We ran r2SCAN on wollastonite (CaSiO3) [P-1] and found that its conventional cell volume is 397.2 Å³ and its number of atoms in the cell is 30.
When HfZrTiSiO8 [I-4m2] is calculated with MACE-MPA-0 (machine-learned potential), the cell volume V is 285.8 Å³ and the number of atoms in the cell is 24.
When orthorhombic Ge2 Ni1 Y1 [Cmcm] is calculated with r2SCAN, the unit cell volume is 281.4 Å³, the number of formula units Z is 4 and the volume per atom is 17.59 Å³.
When hexagonal Mn1 O3 Ra1 [P6₃/mmc] is calculated with r2SCAN, the unit cell volume is 143.6 Å³ and the number of atoms in the cell is 10.
We ran rev-vdW-DF2 on CdSb2Br2 [R-3m] and found that its unit cell volume (hexagonal axes) is 481.8 Å³, its number of atoms in the cell is 15 and its volume per atom is 32.12 Å³.
We ran PET-OMat-S (machine-learned potential) on orthorhombic Nb3 W5 [Cmmm] and found that its unit-cell volume is 269.8 Å³ and its number of formula units Z is 2.
We ran rev-vdW-DF2 on rhombohedral As1 Br1 Ga2 [R3m] and found that its unit cell volume (hexagonal axes) is 339.3 Å³ and its number of atoms in the cell is 12.
When tetragonal Co4 Nb1 Ru2 W1 [P4mm] is calculated with SevenNet-0 (machine-learned potential), the volume of the conventional unit cell (Z = 1) is 103.9 Å³ and the volume per atom is 12.99 Å³.
When triclinic Cl1 Gd1 I8 O23 Sn1 [P1] is calculated with r2SCAN+rVV10, the unit cell volume (34 atoms) is 542.6 Å³.
When rhombohedral Ga9 Gd1 Sr4 [R3̄m] is calculated with PBE+U, the volume of the conventional unit cell (hexagonal axes) is 1002 Å³, the number of formula units Z is 3 and the volume per atom is 23.85 Å³.
We ran r2SCAN+rVV10 on trigonal Bi1 In1 Nb1 Te5 [P3] and found that its unit-cell volume (Z = 4) is 1066 Å³.
We ran HISS on rock-salt GaAs [Fm-3m] and found that its cell volume is 149.0 Å³ and its number of formula units Z is 4.
When CuAu-I ordered In₀.₅Ga₀.₅As is calculated with PBE, the unit cell volume (4 atoms) is 106.3 Å³.
We ran rigid-ion Morse (force field) on hexagonal Ba1 O6 Sr1 Zr2 [P6̄m2] and found that its unit cell volume is 460.9 Å³, its number of formula units Z is 3 and its volume per atom is 15.36 Å³.
We ran PBEsol on tetragonal O6 Pb2 Ti1 Zr1 [P4/mbm] and found that its volume of the conventional unit cell (20 atoms) is 259.2 Å³.
When trigonal Ge11 Si1 [P3m1] is calculated with PBEsol, the unit-cell volume (Z = 1) is 282.3 Å³.
When CsCl-type ScAg is calculated with PBEsol, the unit cell volume is 38.61 Å³ and the number of atoms in the cell is 2.
When tetragonal Cr1 Fe4 V5 [P4/mmm] is calculated with r2SCAN (remark: doubtful), the conventional cell volume (10 atoms) is 128.0 Å³.
When zinc-blende ZnS is calculated with WC, the unit-cell volume is 153.7 Å³ and the number of atoms in the cell is 8.
When monoclinic As1 B2 Ga2 N3 [Cm] is calculated with PBEsol, the cell volume V (Z = 2) is 168.1 Å³.
When C18H22I2N2O7 [C2] is calculated with r2SCAN+rVV10, the volume of the unit cell is 1035 Å³ and the number of formula units Z is 2.
When orthorhombic Au2 Bi1 In2 [Cmc2₁] is calculated with r2SCAN, the volume of the conventional unit cell (Z = 4) is 474.0 Å³.
We ran SevenNet-0 (machine-learned potential) on MnFe2 [P-3m1] and found that its cell volume V is 33.79 Å³, its number of formula units Z is 1 and its volume per atom is 11.26 Å³.
We ran GFN1-xTB (tight binding) on tetragonal Ge1 Si1 Sn2 [P4̄m2] and found that its cell volume V is 111.7 Å³ and its number of formula units Z is 1.